Computed values

crystal	symmetry	functional	result
Sn4Ge7Si	P3m1	DFT (PBEsol)	unit cell volume 315.1 Å³; number of atoms in the cell 12
Sc2V2O7	C2/m	r²SCAN+U	unit cell volume 280.1 Å³; number of atoms in the cell 22
Ba3Bi2	P-3m1	PET-OMAD-S (machine-learned potential)	unit cell volume (5 atoms) 225.3 Å³
Ta2Pd3Au4	C2/m	PET-MAD-S 1.6 (machine-learned potential)	unit cell volume 293.5 Å³; number of formula units Z 2